Simulation summary

| Compound | Space group | Functional | Wavenumber of the lowest-lying optical phonon at the Brillouin zone centre (negative if imaginary) [cm^-1] |
|---|---|---|---|
| InGa3Te3S | P3m1 | rVV10 | 17.32 |
| FeIn3 | P4_2/mnm | MACE-MPA-0 (machine-learned potential) | 31.09 |